Computed values

Task: estimate the PET-MAD-S 1.6 (machine-learned potential) result for Al5 Nb1 Rh4 (P4/mmm).
Answer: elastic stiffness c44 115.0 GPa, VRH Poisson's ratio 0.259, polycrystalline longitudinal elastic wave velocity vl 6.268 km s⁻¹, isotropic aggregate VS 3.576 km s⁻¹ and Debye temperature from elastic wave velocities 491.5 K

Q: What does SevenNet-0 (machine-learned potential) give for C2 S2 Ti3 Zr1 (P3m1)?
A: The elastic stiffness c44 is 103.0 GPa, the VRH Poisson's ratio is 0.289, the polycrystalline longitudinal elastic wave velocity vl is 7.512 km s⁻¹, the isotropic aggregate VS is 4.093 km s⁻¹ and the Debye temperature from elastic wave velocities is 573.8 K.

Q: What does PET-MAD-S 1.6 (machine-learned potential) give for Br6 Pt1 Ra1 (R3̄m)?
A: The elastic stiffness c44 is 15.66 GPa, the VRH Poisson's ratio is 0.286, the polycrystalline longitudinal elastic wave velocity vl is 2.472 km s⁻¹, the isotropic aggregate VS is 1.354 km s⁻¹ and the Debye temperature from elastic wave velocities is 140.8 K.

Task: estimate the PET-OMat-S (machine-learned potential) result for Cu1 Sc2 V3 (R3̄m).
Answer: elastic stiffness c44 43.27 GPa, VRH Poisson's ratio 0.342, polycrystalline longitudinal elastic wave velocity vl 5.082 km s⁻¹, isotropic aggregate VS 2.493 km s⁻¹ and Debye temperature from elastic wave velocities 328.6 K

Q: What does PET-OMat-S (machine-learned potential) give for Al5 Co4 Pd1 (P4/mmm)?
A: The elastic stiffness c44 is 117.0 GPa, the VRH Poisson's ratio is 0.276, the polycrystalline longitudinal elastic wave velocity vl is 6.645 km s⁻¹, the isotropic aggregate VS is 3.693 km s⁻¹ and the Debye temperature from elastic wave velocities is 532.0 K.

Task: estimate the GGA-PBEsol result for Al1 B1 Ga2 Sb4 (P4̄2m).
Answer: elastic stiffness c44 44.24 GPa, VRH Poisson's ratio 0.255, Vickers hardness predicted by an empirical model 5.414 GPa, polycrystalline longitudinal elastic wave velocity vl 4.518 km s⁻¹, isotropic aggregate VS 2.591 km s⁻¹ and Debye temperature from elastic wave velocities 289.9 K

Q: What does HSE give for ZnPdNiIn (F-43m)?
A: The elastic stiffness c44 is 58.98 GPa and the VRH Poisson's ratio is 0.424.

Task: estimate the MEAM (force field) result for Fe6CoNi3 (P4mm).
Answer: elastic stiffness c44 83.83 GPa, VRH Poisson's ratio 0.351, polycrystalline longitudinal elastic wave velocity vl 5.675 km s⁻¹, isotropic aggregate VS 2.717 km s⁻¹ and Debye temperature from elastic wave velocities 402.5 K

Task: estimate the Stillinger-Weber (force field) result for CdZn2Te3 (P31m).
Answer: elastic stiffness c44 17.80 GPa, VRH Poisson's ratio 0.319, polycrystalline longitudinal elastic wave velocity vl 3.702 km s⁻¹, isotropic aggregate VS 1.911 km s⁻¹ and Debye temperature from elastic wave velocities 204.7 K

Task: estimate the SevenNet-0 (machine-learned potential) result for In1 O6 Sb1 Sc2 (R3).
Answer: elastic stiffness c44 47.92 GPa, VRH Poisson's ratio 0.327, polycrystalline longitudinal elastic wave velocity vl 5.756 km s⁻¹, isotropic aggregate VS 2.916 km s⁻¹ and Debye temperature from elastic wave velocities 412.6 K

Task: estimate the PET-MAD-S 1.6 (machine-learned potential) result for Mo6 Ta1 (I4/mmm).
Answer: elastic stiffness c44 95.42 GPa, VRH Poisson's ratio 0.262, polycrystalline longitudinal elastic wave velocity vl 5.274 km s⁻¹, isotropic aggregate VS 2.996 km s⁻¹ and Debye temperature from elastic wave velocities 393.1 K

Q: What does vdW-DF give for Ag1 La1 O1 (P4/nmm)?
A: The elastic stiffness c44 is 7.70 GPa, the VRH Poisson's ratio is 0.335, the polycrystalline longitudinal elastic wave velocity vl is 3.305 km s⁻¹, the isotropic aggregate VS is 1.645 km s⁻¹ and the Debye temperature from elastic wave velocities is 194.0 K.